First-principles data

We ran r2SCAN+rVV10 on Pt2VTaSe8 in P-1 (remark: another spin order may be lower) and found that its net magnetic moment is 1.99 μB per formula unit.
We ran r²SCAN on tetragonal Heusler SnRh2Fe (remark: not the ground state) and found that its net magnetic moment is 0.00 μB per formula unit.
When Tm2Sr3S6 in R-3c is calculated with HSE06 (remark: 4f moments left out), the net magnetic moment is 0.00 μB per formula unit.
When K2SiN2 in Ibam is calculated with r²SCAN, the net magnetic moment is 0.00 μB per formula unit.
We ran r2SCAN+U+rVV10 on MnCdK2Br6 in P2_1/c and found that its net magnetic moment is 0.00 μB per formula unit.
We ran r2SCAN+rVV10 on Cu2TeS3 in Cc and found that its net magnetic moment is 0.00 μB per formula unit.
When ZrSb4O8 in P-4b2 is calculated with r2SCAN+rVV10, the net magnetic moment is 0.00 μB per formula unit.
When Co6Hf2B in P4/mmm is calculated with r²SCAN, the net magnetic moment is 2.96 μB per formula unit.
When Ti2Co in Cmcm is calculated with r²SCAN, the net magnetic moment is 0.0 μB per formula unit.
We ran r2SCAN+rVV10 on rubidium lead bromide (RbPbBr3) in R-3 and found that its net magnetic moment is 0.00 μB per formula unit.
We ran r²SCAN on GaTa4B in Cmcm and found that its net magnetic moment is 0.00 μB per formula unit.
When Co4WTi in F-43m is calculated with SCAN, the net magnetic moment is 6.4 μB per formula unit.
We ran r²SCAN on CuAgTl2Te2 in P4/nmm and found that its net magnetic moment is 0.00 μB per formula unit.
When RbAgMgSnO4 in P21/c is calculated with r²SCAN, the net magnetic moment is 0.00 μB per formula unit.
When LaNi3In2 in P-62m is calculated with r²SCAN (remark: the magnetic order is undecided), the net magnetic moment is 0.46 μB per formula unit.
When CoCaCO2 in P4/mmm is calculated with PBEsol (remark: another spin order may be lower), the net magnetic moment is 0.65 μB per formula unit.